{"compound": "trigonal Cl₆RbSrY", "space_group": "P3̄1c, no. 163", "method": "r2SCAN+rVV10", "principal EFG component Vzz at the Rb site [×10²¹ V/m²]": 0.86, "ηQ(Rb)": 0.00, "abs(CQ) for Rb [MHz]": 2.78, "highest Rb NQR frequency [MHz]": 1.39, "principal EFG component Vzz at the Sr site [×10²¹ V/m²]": 2.27, "ηQ(Sr)": 0.00}